Computed values

## Zn2TeS [P-4m2]
DFT-PBE results
unit-cell volume: 98.48 Å³
number of formula units Z: 1

## tetragonal ordered BaZr0.5Ti0.5O3 [No. 123]
DFT-PBE results
unit-cell volume: 140.9 Å³
number of atoms in the cell: 10

## Co2PtAl4 [C2/m]
DFT (r2SCAN) results
volume of the unit cell: 187.7 Å³
number of atoms in the cell: 14

## tetragonal Y2Ni4RhGa3 [No. 115]
DFT (r2SCAN) results
conventional cell volume (10 atoms): 157.4 Å³